DFT results

Within r2SCAN+rVV10, SrCaNi in P21/m is found to have a volume per atom of 32.0 Å3/atom. Within HSE06+D3(BJ), Ag2 Cl6 Zr1 in R-3, #148 (ε_biax = +1% in the (0001) plane) is found to have a theoretical VBM–CBM gap of 4.08 eV. Ti5MoRh4 in P4/mmm was studied in DFT (PBEsol), where its average DOS within approximately ±0.2 eV of the Fermi level equals 0.894 states/eV per atom. ZnTe in F-43m was studied in DFT (r2SCAN), where its hole polaron binding energy (Fröhlich model) equals 13 meV and its large-polaron binding energy for electrons equals 6 meV. YSnBr5 in P21/m was studied in r2SCAN+rVV10, where its dNN(Y–Br) equals 2.76 Å and its dNN(Sn–Br) equals 2.86 Å. amorphous 35.1Al₂O₃·52.7CaO·12.2GeO₂ was studied in r2SCAN with HSE06's shift (remark: a learned potential made the glass), where its theoretical Tauc band gap equals 5.158 eV and its RI at 633 nm equals 1.692. Within DFT (r2SCAN), Ge2 Pd1 Si1 Sr1 in I4mm, #107 is found to have a shear modulus of 35.8 GPa, a Young's modulus of 94.2 GPa, a transverse contraction ratio of 0.32, a crystallographic density Dx of 6.13 g/cc, an incompressibility K of 85.2 GPa and a universal elastic anisotropy index of 0.28. Within DFT (r2SCAN), Si6 Tc7 U4 in Im-3m, #229 is found to have a density of states at the Fermi level with spin-orbit coupling of 0.72 per eV per atom.